First-principles data

## KPrTe2 (R-3m), evaluated at temperature T = 300 K
r2SCAN+rVV10 results
frequency below which heat is carried (50%): 50 cm-1
frequency below which heat is carried (90%): 103 cm-1

## Ag4SiGeTe6 (Cm)
PET-OMat-S (machine-learned potential) results
lowest optical phonon at the zone centre (negative if imaginary): 24.86 cm⁻¹